rev-vdW-DF2 predicts that V3TeSe (Cmcm, No. 63) has a formation energy per atom of -0.37 eV/atom.
r2SCAN predicts that Zr4TiCo (P4/mcc, No. 124) has a formation energy per atom of 0.00 eV/atom.